Simulation summary

Within r²SCAN, MgAgAs-type ErNiSb (T = 600 K) is found to have a phonon thermal conductivity of 4.9 W/mK, an isotope-pure lattice thermal conductivity (LTC) of 5.0 W/mK, a phonon thermal conductivity for a grain size of 100 nm of 3.8 W/mK, a lattice thermal diffusivity (D$_{lat}$) of 2.4 mm²/s, a volumetric heat capacity at constant volume of 2.00 MJ/(m³ K) and a heat-capacity-weighted anharmonic linewidth (% of frequency) of 2.2. sodium cadmium phosphate (NaCdPO$_4$) (space group Pnma) (T = 600 K) was studied in r²SCAN, where its phonon thermal conductivity along the a axis equals 1.3 W/mK, its κ$_L$,b equals 1.8 W/mK and its lattice thermal conductivity κ$_l$ in the c direction equals 1.6 W/mK. Co$_3$AgAl$_4$ (space group P4/mmm) (external pressure of 6 GPa) was studied in LDA, where its computed electronic band gap equals 0.0 eV. KCuSe (space group P63/mmc) was studied in HSE06, where its computed width of the largest electronic gap close to E$_F$ equals 1.383 eV and its computed occupied-unoccupied gap equals 1.383 eV. In experiments on Li2GeO3 (Cmc21), the density is 3.5 g/cm³ (single crystal, 293 K, ultrasonic velocity). lithium metagermanate (Li$_2$GeO$_3$) (space group C2/m) was studied in r²SCAN, where its E$_{hull}$ equals 0.0 meV/atom, its E$_{coh}$ per atom equals 4.73 eV per atom and its volumetric mass density equals 4.45 g/cm³. YNi$_5$As$_2$ (space group Immm) was studied in r²SCAN, where its average net Bader charge per Y atom equals 1.76 e, its average net Bader charge per Ni atom equals -0.11 e and its average net Bader charge per As atom equals -0.59 e. InSe$_2$ (space group C2/m) was studied in r2SCAN + spin-orbit coupling (remark: The undoped crystal's own electrons and holes change the coefficient by 10 μV/K or more up to 10¹⁸ per cm³ at 600 K and up to 10¹⁹ at 900 K, and the second set's often at heavier doping and lower temperature too. Those values, of which some even have their sign reversed, hang on the gap, and on giving electrons and holes the same relaxation time. r2SCAN usually makes a gap too narrow. HSE06 gives these bands a gap of 0.87 eV), where its intrinsic thermopower along the most conductive direction at 300 K equals -82 uV/K, its intrinsic thermopower along the most conductive direction at 600 K equals 29 uV/K, its intrinsic thermopower along the most conductive direction at 900 K equals 72 uV/K, its Seebeck coefficient α without doping (second most conductive axis, T = 300 K) equals -756 uV/K, its Seebeck coefficient α without doping (second most conductive axis, T = 600 K) equals -445 uV/K and its Seebeck coefficient α without doping (second most conductive axis, T = 900 K) equals -346 uV/K. Sc$_4$IrCu$_2$Al (space group R-3m) was studied in r²SCAN, where its mean Sc Bader volume equals 11.2 Å^3, its mean Ir Bader volume equals 30.2 Å^3, its mean Cu Bader volume equals 20.7 Å^3 and its mean Al Bader volume equals 23.8 Å^3. Within PBEsol+DMFT at 600 K with a fixed double counting, paramagnetic, Fe$_4$GeSi (space group P3m1) (double counting: fixed, bands: pbesol, kelvin: 600) is found to have a DMFT bandgap E$_g$ in the PM phase of 0.0 eV, a maximum single-axis long-lived local moment of the paramagnetic phase from DMFT of 2.35 μ_B and a largest single-axis instantaneous local moment from dynamical mean-field theory of 2.61 μ_B. Within r2SCAN with HSE06's shift, amorphous Al$_2$O$_3$–CaO–SiO$_2$ (35.1 mol% Al$_2$O$_3$, 47.3 mol% CaO, 17.6 mol% SiO$_2$) (remark: a learned potential made the glass) is found to have a computed band gap energy by the Tauc method of 5.635 eV and a refractive index at a wavelength of 633 nm of 1.669. Within r²SCAN, Y$_2$MnB$_6$ (space group Pbam) is found to have an Y 4d projected DOS at the Fermi level (states/eV per Y atom) of 0.16, a Mn 3d projected DOS at the Fermi level (states/eV per Mn atom) of 0.76 and a B 2p projected DOS at the Fermi level (states/eV per B atom) of 0.091. Within r2SCAN+rVV10, AsI$_3$F$_6$ (space group P-1) is found to have an E$_{hull}$ of 6 meV/atom, an E$_{coh}$ per atom of 2.89 eV per atom, a volumetric mass density of 4.27 g/cm³ and a ΔH$_f$ (incl. SOC) of -1.616 eV per atom. LaS(100) (Fm-3m)/In$_4$Se$_3$(010) (Pnnm) was studied in r2SCAN+rVV10, where its shortest interatomic distance across the interface equals 3.10 angstrom and its interface dipole (ID) equals -1.96 eV. Within r²SCAN, LiAgPu$_2$S$_4$ (space group P2/m) is found to have an enthalpy of formation of -1.6 eV per atom. AlHSe (space group Pnnm) was studied in r2SCAN+rVV10, where its average net Bader charge per Al atom equals 2.23 e, its average net Bader charge per H atom equals -0.72 e and its average net Bader charge per Se atom equals -1.51 e. Within r2SCAN+U, SnW(PO$_4$)$_2$ (space group C2/m) is found to have a number of electrons in occupied 3p states per P atom of 1.0, a barycentre of the filled part of the P 3p band referenced to the valence band edge E$_v$ of -6.85 eV, a number of electrons in occupied 2p states per O atom of 5.0 and a barycentre of the filled part of the O 2p band referenced to the valence band edge E$_v$ of -4.70 eV.